Calculated properties

Nb5Ge3 (I4/mcm) by G0W0@r2SCAN => G0W0 quasiparticle lifetime of electrons 2 eV above the Fermi level 7.5 fs, single-shot GW inelastic MFP of excited electrons at 2 eV 2.0 nm, single-shot GW inelastic MFP of excited electrons at 5 eV 0.5 nm, G0W0 quasiparticle lifetime of holes 2 eV below the Fermi level 6.4 fs, hole IMFP at 2 eV (G0W0) 1.02 nm
HfTe2 (P-3m1) by G0W0@r2SCAN => G0W0 quasiparticle lifetime of electrons 2 eV above the Fermi level 4.2 fs, single-shot GW inelastic MFP of excited electrons at 2 eV 2.0 nm, single-shot GW inelastic MFP of excited electrons at 5 eV 1.78 nm, G0W0 quasiparticle lifetime of holes 2 eV below the Fermi level 7.3 fs, hole IMFP at 2 eV (G0W0) 3.5 nm
TaNbN<sub>2</sub> (P-6m2) by G0W0@r2SCAN => G0W0 quasiparticle lifetime of electrons 2 eV above the Fermi level 24.0 fs, single-shot GW inelastic MFP of excited electrons at 2 eV 15.0 nm, single-shot GW inelastic MFP of excited electrons at 5 eV 1.5 nm, G0W0 quasiparticle lifetime of holes 2 eV below the Fermi level 14.6 fs, hole IMFP at 2 eV (G0W0) 7.1 nm